Simulation summary

Ag3NSeO3 (R3c); DFT (r2SCAN) (remark: signs depend on the cell's orientation); d22 (SHG) 14.3 pm/V; d31 (SHG) -5.82 pm/V; d33 (SHG) -3.08 pm/V